{"formula": "Sn4S5", "sg": "#87", "xc": "r2SCAN", "unit cell volume [Å³]": 441.0, "number of atoms in the cell": 18}
{"formula": "Al2GaAs3", "sg": "#119", "xc": "PBE+D3(BJ)", "conventional cell volume [Å³]": 275.9, "number of atoms in the cell": 12, "volume per atom [Å³]": 22.99}
{"formula": "Au2Cs3I", "sg": "#71", "xc": "HSE06", "unit cell volume (Z = 2) [Å³]": 659.2}
{"formula": "Al2EuSe4", "sg": "#66", "xc": "r2SCAN", "cell volume [Å³]": 742.8, "number of atoms in the cell": 28}